Ra2LaCu2CoO7 in No. 47; r2SCAN+U; total spin moment: 0.00 μB per formula unit
VSnTe4 in P2/m; DFT-PBE (remark: not the ground state; doubtful: the run may have ended in a false, metastable or unconverged electronic or spin state); total spin moment: 0.00 μB per formula unit
Ti4Au8N3 in No. 164; DFT-r2SCAN; total spin moment: 0.00 μB per formula unit
CaCu3SiGe3O12 in R-3; PBE0 (remark: another spin order may be lower); total spin moment: 3.0 μB per formula unit
Mn2Ni4GaSn in No. 123; DFT-r2SCAN; total spin moment: 9.56 μB per formula unit
KNa2GdBr6 in No. 146; r2SCAN+rVV10 (remark: the magnetic order is undecided); total spin moment: 7.0 μB per formula unit
Cu6MnWSe8 in No. 216; r2SCAN+rVV10; total spin moment: 3.00 μB per formula unit
Fe2NbTe3 in No. 11; r2SCAN+rVV10; total spin moment: 4.75 μB per formula unit
FeCoP2 in No. 26; DFT-r2SCAN; total spin moment: 0.2 μB per formula unit
NiAu2GeO4 in P2/m; r2SCAN+U; total spin moment: 0.00 μB per formula unit
Cr3O7 in Immm; r2SCAN+U (remark: the magnetic order is undecided); total spin moment: 4.0 μB per formula unit
MgCoSb in R-3m; DFT-r2SCAN; total spin moment: 0.00 μB per formula unit
Fe3Co2Rh3 in No. 166; DFT-r2SCAN; total spin moment: 16.53 μB per formula unit
ReNi7 in No. 225; PBEsol+SOC; total spin moment: 1.76 μB per formula unit
TaNI2 in No. 44; r2SCAN+rVV10; total spin moment: 0.00 μB per formula unit
CaMg4O5 in No. 12; DFT-r2SCAN; total spin moment: 0.00 μB per formula unit
La2GaFeO6 in No. 148; PBEsol+SOC (remark: not the ground state); total spin moment: 4.98 μB per formula unit
MgRuO4 in No. 109; DFT-r2SCAN (remark: the magnetic order is undecided); total spin moment: 2.00 μB per formula unit
NaY13Mg4Zr2Re2Rh18 in No. 123; DFT-r2SCAN (remark: the magnetic order is undecided); total spin moment: 0.00 μB per formula unit
Ba3(AsO4)2 in R-3m; DFT-r2SCAN; total spin moment: 0.00 μB per formula unit
Mg3B2CrO8 in No. 7; DFT-r2SCAN (remark: another spin order may be lower); total spin moment: 2.00 μB per formula unit
FeGeO3 clinopyroxene in C2/c; r2SCAN-L (remark: other calculations of this phase find no net moment); total spin moment: 4.00 μB per formula unit
Pb3Cu3Sb2WO14 in P321; DFT-PBE (remark: another spin order may be lower); total spin moment: 3.00 μB per formula unit
Ni2PtPd in No. 47; rSCAN; total spin moment: 2.41 μB per formula unit